Simulation summary

CaPdZn (Pnma); DFT-r2SCAN (remark: metallic, and in good metals electrons carry most of the heat); Pugh's ductility index (B/G): 2.85; v_l: 4.23 km s⁻¹; transverse sound velocity: 2.07 km s⁻¹; average sound velocity: 2.32 km s⁻¹; characteristic Debye temperature Θ: 255 K; κ_ph,min: 0.63 W/m-K
PdPtAuZn (P4mm); DFT-r2SCAN (remark: metallic, and in good metals electrons carry most of the heat); Pugh's ductility index (B/G): 4.00; v_l: 3.95 km s⁻¹; transverse sound velocity: 1.71 km s⁻¹; average sound velocity: 1.93 km s⁻¹; characteristic Debye temperature Θ: 233 K; κ_ph,min: 0.67 W/m-K
CrIr3 (Pmmn); DFT-r2SCAN (remark: metallic, and in good metals electrons carry most of the heat); Pugh's ductility index (B/G): 1.79; v_l: 5.23 km s⁻¹; transverse sound velocity: 2.96 km s⁻¹; average sound velocity: 3.29 km s⁻¹; characteristic Debye temperature Θ: 409 K; κ_ph,min: 1.1 W/m-K
NaAl(SeO4)2 (C2/m); DFT-r2SCAN; Pugh's ductility index (B/G): 1.32; v_l: 5.05 km s⁻¹; transverse sound velocity: 3.10 km s⁻¹; average sound velocity: 3.42 km s⁻¹; characteristic Debye temperature Θ: 437 K; κ_ph,min: 1.2 W/m-K
double perovskite Y2CoMnO6; r²SCAN+U; Pugh's ductility index (B/G): 2.22; v_l: 7.21 km s⁻¹; transverse sound velocity: 3.82 km s⁻¹; average sound velocity: 4.27 km s⁻¹; characteristic Debye temperature Θ: 572 K; κ_ph,min: 1.7 W/m-K
Nb11W5 (Pm-3m); DFT-r2SCAN (remark: metallic, and in good metals electrons carry most of the heat); Pugh's ductility index (B/G): 5.23; v_l: 4.79 km s⁻¹; transverse sound velocity: 1.87 km s⁻¹; average sound velocity: 2.12 km s⁻¹; characteristic Debye temperature Θ: 244 K; κ_ph,min: 0.71 W/m-K
linnaeite (tricobalt tetrasulfide); DFT-r2SCAN; Pugh's ductility index (B/G): 1.65; v_l: 6.34 km s⁻¹; transverse sound velocity: 3.67 km s⁻¹; average sound velocity: 4.08 km s⁻¹; characteristic Debye temperature Θ: 491 K; κ_ph,min: 1.2 W/m-K
La2AgAlS5 (Cmc21); DFT-r2SCAN; Pugh's ductility index (B/G): 2.30; v_l: 4.68 km s⁻¹; transverse sound velocity: 2.46 km s⁻¹; average sound velocity: 2.75 km s⁻¹; characteristic Debye temperature Θ: 292 K; κ_ph,min: 0.68 W/m-K
Ni4Rh3B4 (Immm); DFT-r2SCAN (remark: metallic, and in good metals electrons carry most of the heat); Pugh's ductility index (B/G): 4.16; v_l: 6.34 km s⁻¹; transverse sound velocity: 2.70 km s⁻¹; average sound velocity: 3.05 km s⁻¹; characteristic Debye temperature Θ: 428 K; κ_ph,min: 1.4 W/m-K
Cu3AgZn4 (P4/mmm); DFT-r2SCAN (remark: metallic, and in good metals electrons carry most of the heat); Pugh's ductility index (B/G): 3.78; v_l: 4.41 km s⁻¹; transverse sound velocity: 1.95 km s⁻¹; average sound velocity: 2.20 km s⁻¹; characteristic Debye temperature Θ: 277 K; κ_ph,min: 0.83 W/m-K
monoclinic bismuth scandate; DFT-r2SCAN; Pugh's ductility index (B/G): 1.59; v_l: 4.97 km s⁻¹; transverse sound velocity: 2.91 km s⁻¹; average sound velocity: 3.23 km s⁻¹; characteristic Debye temperature Θ: 401 K; κ_ph,min: 1.0 W/m-K
Ta4CSe5 (C2/m); DFT-r2SCAN (remark: metallic, and in good metals electrons carry most of the heat); Pugh's ductility index (B/G): 1.35; v_l: 3.77 km s⁻¹; transverse sound velocity: 2.30 km s⁻¹; average sound velocity: 2.54 km s⁻¹; characteristic Debye temperature Θ: 282 K; κ_ph,min: 0.65 W/m-K
Ni6AlSn (P4/mmm); DFT-r2SCAN (remark: metallic, and in good metals electrons carry most of the heat); Pugh's ductility index (B/G): 2.09; v_l: 5.99 km s⁻¹; transverse sound velocity: 3.24 km s⁻¹; average sound velocity: 3.61 km s⁻¹; characteristic Debye temperature Θ: 473 K; κ_ph,min: 1.3 W/m-K
Zr2TiSn (P4/mmm); DFT-r2SCAN (remark: metallic, and in good metals electrons carry most of the heat); Pugh's ductility index (B/G): 2.54; v_l: 4.72 km s⁻¹; transverse sound velocity: 2.40 km s⁻¹; average sound velocity: 2.69 km s⁻¹; characteristic Debye temperature Θ: 289 K; κ_ph,min: 0.69 W/m-K
SrCuScTe2S (Cmcm); DFT-r2SCAN; Pugh's ductility index (B/G): 1.61; v_l: 4.25 km s⁻¹; transverse sound velocity: 2.48 km s⁻¹; average sound velocity: 2.75 km s⁻¹; characteristic Debye temperature Θ: 280 K; κ_ph,min: 0.60 W/m-K
Rh2AuSn4 (R-3m); DFT-r2SCAN (remark: metallic, and in good metals electrons carry most of the heat); Pugh's ductility index (B/G): 2.94; v_l: 4.06 km s⁻¹; transverse sound velocity: 1.97 km s⁻¹; average sound velocity: 2.21 km s⁻¹; characteristic Debye temperature Θ: 239 K; κ_ph,min: 0.59 W/m-K
K3Sb (P63/mmc); r²SCAN+rVV10; Pugh's ductility index (B/G): 1.80; v_l: 3.20 km s⁻¹; transverse sound velocity: 1.81 km s⁻¹; average sound velocity: 2.01 km s⁻¹; characteristic Debye temperature Θ: 172 K; κ_ph,min: 0.31 W/m-K
Y2Ni3CuGa4 (P-4m2); DFT-r2SCAN (remark: metallic, and in good metals electrons carry most of the heat); Pugh's ductility index (B/G): 3.82; v_l: 4.72 km s⁻¹; transverse sound velocity: 2.08 km s⁻¹; average sound velocity: 2.35 km s⁻¹; characteristic Debye temperature Θ: 276 K; κ_ph,min: 0.77 W/m-K
Y3Sc3In2 (Pmmm); DFT-r2SCAN (remark: metallic, and in good metals electrons carry most of the heat); Pugh's ductility index (B/G): 1.60; v_l: 4.49 km s⁻¹; transverse sound velocity: 2.62 km s⁻¹; average sound velocity: 2.91 km s⁻¹; characteristic Debye temperature Θ: 292 K; κ_ph,min: 0.62 W/m-K
Sc6AsP3S2 (C2/m); DFT-r2SCAN (remark: metallic, and in good metals electrons carry most of the heat); Pugh's ductility index (B/G): 1.42; v_l: 7.27 km s⁻¹; transverse sound velocity: 4.38 km s⁻¹; average sound velocity: 4.84 km s⁻¹; characteristic Debye temperature Θ: 543 K; κ_ph,min: 1.3 W/m-K
CsRbSiTe3 (C2/m); r²SCAN+rVV10; Pugh's ductility index (B/G): 2.36; v_l: 2.20 km s⁻¹; transverse sound velocity: 1.14 km s⁻¹; average sound velocity: 1.28 km s⁻¹; characteristic Debye temperature Θ: 110 K; κ_ph,min: 0.21 W/m-K
Sc2Rh3Ir3 (Pmmm); DFT-r2SCAN (remark: metallic, and in good metals electrons carry most of the heat); Pugh's ductility index (B/G): 2.17; v_l: 5.27 km s⁻¹; transverse sound velocity: 2.82 km s⁻¹; average sound velocity: 3.15 km s⁻¹; characteristic Debye temperature Θ: 381 K; κ_ph,min: 1.0 W/m-K
Ca2RhPtGe4 (Amm2); DFT-r2SCAN (remark: metallic, and in good metals electrons carry most of the heat); Pugh's ductility index (B/G): 2.30; v_l: 4.00 km s⁻¹; transverse sound velocity: 2.09 km s⁻¹; average sound velocity: 2.34 km s⁻¹; characteristic Debye temperature Θ: 261 K; κ_ph,min: 0.64 W/m-K
C8H14O4 (P1); r²SCAN+rVV10; Pugh's ductility index (B/G): 2.95; v_l: 3.90 km s⁻¹; transverse sound velocity: 1.88 km s⁻¹; average sound velocity: 2.12 km s⁻¹; characteristic Debye temperature Θ: 316 K; κ_ph,min: 1.1 W/m-K